r²SCAN gives Nb5Ta4Co (space group No. 123) a unit cell volume of 172.3 Å³ and a number of atoms in the cell of 10.
r²SCAN+rVV10 gives AuInI4 (space group No. 11) a cell volume of 487.8 Å³ and a number of atoms in the cell of 12.